BIr6Ti2 (space group Fm-3m) by r2SCAN meta-GGA → volume of the unit cell (Z = 4) 492.8 Å³
RuSTe (space group Pbca) by r2SCAN meta-GGA → volume of the unit cell (24 atoms) 452.4 Å³
CrF6K (space group R-3) by r2SCAN meta-GGA → volume of the unit cell (hexagonal axes) 329.8 Å³, number of formula units Z 3
gallium monoarsenide (space group Cmc21) by DFT (PBEsol) → volume of the unit cell (8 atoms) 181.1 Å³
S4SiTl4 (space group I-4) by r²SCAN+rVV10 → volume of the unit cell 502.2 Å³, number of formula units Z 2
Ag3Cu (space group P63/mmc) by PET-OMAD-S (machine-learned potential) → volume of the unit cell 122.9 Å³, number of atoms in the cell 8
Br6In2Ti (space group I4/m) by r²SCAN+rVV10 → volume of the unit cell 528.5 Å³, number of atoms in the cell 18
NaHf2N3 (space group P-3m1) by HSE06 hybrid DFT → volume of the unit cell 75.74 Å³, number of formula units Z 1, volume per atom 12.62 Å³